Calculated properties

When TiRuIr₂Si₅ in P3m1, trigonal is calculated with DFT (PBEsol), the unit cell volume is 139.3 Å³ and the number of formula units Z is 1.